{"formula": "RuTaCN", "sg": "P3m1", "xc": "PBEsol", "unit cell volume [Å³]": 42.01, "number of atoms in the cell": 4}